Computed values

the study of adsorption in HSE06+D4 (starting from r2SCAN's structures) run on AsNiSc2 (Cmcm, #63), (010) slab finished: adsorption energy of O by HSE06+D4 = 0.26 eV